Crystal; Space group; System; Theory; Remark; Result
Ga8As7N; F-43m; -; r²SCAN; -; "pressure dependence ∂νi/∂P of the highest-frequency vibration 8.5 cm-1/GPa; γi of the highest-frequency mode 1.65; minimum phonon Gruneisen parameter with a low-frequency cutoff of 50 cm-1 -1.4; bulk modulus B 77 GPa"
a-Fe-Si-Hf (20 at.% Si and 13 at.% Hf, balance Fe); -; -; r²SCAN; a learned potential made the glass; "gravimetric density 8.407 g/cc; mean coordination 12.345; mean nearest-neighbour bond distance 2.644 Å; formation energy -0.135 eV/atom"
RbAuInCl6; C2; -; r2SCAN+rVV10; -; me* 15.00 m_e
Sr3Al3Ge2SbO14; P321; vacancy on the strontium sublattice (VSr); HSE; further charges may be stable; "(0/-2) transition level above the valence band 1.44 eV; (0/-2) transition level below the conduction band 4.03 eV"
Sc4As3Se; Cmmm; -; OFR2; -; formation energy from the elements -1.61 eV/atom
BaSr(SeO3)2; R-3; holes in the valence band; r2SCAN+SOC; -; "S (600 K, doping 1e+18 cm⁻³) 719 μV K⁻¹; S (600 K, doping 1e+19 cm⁻³) 521 μV K⁻¹; S (600 K, doping 1e+20 cm⁻³) 324 μV K⁻¹; S (600 K, doping 1e+21 cm⁻³) 137 μV K⁻¹"
Na3Y3TcO8; R-3m; -; r2SCAN shifted to the HSE06 gap; -; "direct absorption onset at α = 1 μm⁻¹ 3.77 eV; theoretical optical absorption onset relative to Eg 0.29 eV; direct absorption onset at α = 10 μm⁻¹ 3.91 eV; coefficient of direct absorption for 589 nm light 0.00 per μm; ideal solar conversion efficiency of a 0.5 micron thick PV cell without phonon-assisted absorption 0.3 %"
KBaSnNbO6; F-43m; -; r²SCAN; -; high-frequency dielectric constant ε∞ (r2SCAN) 4.49
RbTlRhCl6; P312; -; r2SCAN+rVV10; -; "zz component of the Rh electric-field-gradient tensor in its principal axis system 0.57 ×10²¹ V/m²; Rh quadrupolar asymmetry parameter ηQ 0.00; zz component of the Cl electric-field-gradient tensor in its principal axis system 17.5 ×10²¹ V/m²; Cl quadrupolar asymmetry parameter ηQ 0.68; magnitude of CQ(Cl) 34.6 MHz; highest ν_NQR(Cl) 18.6 MHz"
Zn5S4Te; P3m1; -; GGA-PBEsol; -; "single-crystal elastic constant C44 24.84 GPa; Poisson's ratio (Voigt–Reuss–Hill average) 0.307; speed of sound (longitudinal, polycrystalline) 4.892 km/s; S-wave velocity of the polycrystalline material 2.579 km/s; Debye temperature from elastic constants 312.0 K"
RhAu2Zn8; C2/m; -; r²SCAN; -; "mean Bader effective charge QB of Rh -0.83 e; mean Bader effective charge QB of Au -0.90 e; mean Bader effective charge QB of Zn 0.33 e"
ScInO3; P63/mmc; -; r²SCAN; -; "mean phonon frequency ⟨ω⟩ for Sc atoms 315 cm⁻¹; mean phonon frequency ⟨ω⟩ for In atoms 157 cm⁻¹; mean phonon frequency ⟨ω⟩ for O atoms 416 cm⁻¹"